Q: What does WC give for Mn<sub>2</sub>CoMg (F-43m) (remark: doubtful; another spin order may be lower)?
A: The magnetic moment is 1.05 μB/formula unit.

Q: What does DFT-HSE06 give for HgIn<sub>2</sub>S<sub>4</sub> (Fd-3m)?
A: The net moment is 0.00 μB/formula unit.

Q: What does BEEF-vdW give for L12 CoPt<sub>3</sub>?
A: The net moment per formula unit is 3.10 μB.

Task: estimate the r2SCAN+U result for Ag<sub>2</sub>ZnMnO<sub>4</sub> (P2/m).
Answer: magnetic moment 0.00 μB per formula unit

Q: What does DFT-PBEsol give for Co5Al (Cmmm)?
A: The net moment per formula unit is 6.47 μB.

Task: estimate the DFT-r2SCAN result for K2CrI6O18 (P-1) (remark: another spin order may be lower).
Answer: net magnetisation 2.00 μB per formula unit

Q: What does DFT-PBEsol give for EuMgAl3 (F222) (remark: another spin order may be lower)?
A: The total magnetic moment is 6.99 μB/formula unit.

Task: estimate the DFT-HSE06 result for Ra2HgWO6 (Fm-3m).
Answer: magnetic moment 0.00 μB per formula unit